Within revTPSS, Ti2HgI4 (C2/m) (remark: doubtful: it includes the strain energy of another functional's geometry) is found to have an E<sub>form</sub> of -0.69 eV atom⁻¹.

Na3Y2AcS6 (C2/m) was studied in r²SCAN, where its E<sub>form</sub> equals -2.12 eV atom⁻¹.

Within r2SCAN+rVV10, Rb<sub>4</sub>AuHBr<sub>2</sub> (P2/m) is found to have an E<sub>form</sub> of -1.07 eV atom⁻¹.

K<sub>4</sub>Cu<sub>3</sub>(HAsO<sub>4</sub>)<sub>2</sub>(AsO<sub>4</sub>)<sub>2</sub> (P2<sub>1</sub>/c) was studied in r²SCAN, where its E<sub>form</sub> equals -1.45 eV atom⁻¹.